DFT results

## K₂MgGa₃F₁₂ (Pn3̄m, no. 224)
r2SCAN meta-GGA results
rms electron velocity at the Fermi level: 5.96 10⁵ m/s
plasma frequency ω_p along a: 2.43 eV
b-axis plasma frequency: 2.43 eV
plasma frequency for light polarized along c: 2.43 eV

## In3S4 (C2/m)
r2SCAN meta-GGA results
rms electron velocity at the Fermi level: 7.76 10⁵ m/s
plasma frequency ω_p along a: 1.50 eV
b-axis plasma frequency: 4.23 eV
plasma frequency for light polarized along c: 3.76 eV